When glassy CH (atomic ratio C:H = 65:35, 1.858 g/cc) is calculated with r2SCAN+rVV10 (remark: a learned potential made the glass), the isochoric specific heat capacity from harmonic phonons at 100 K is 0.210 J g⁻¹ K⁻¹, the isochoric specific heat capacity from harmonic phonons at 150 K is 0.383 J g⁻¹ K⁻¹, the isochoric specific heat capacity from harmonic phonons at 200 K is 0.568 J g⁻¹ K⁻¹, the isochoric specific heat capacity from harmonic phonons at 250 K is 0.758 J g⁻¹ K⁻¹, the isochoric specific heat capacity from harmonic phonons at 300 K is 0.948 J g⁻¹ K⁻¹ and the isochoric specific heat capacity from harmonic phonons at 400 K is 1.30 J g⁻¹ K⁻¹.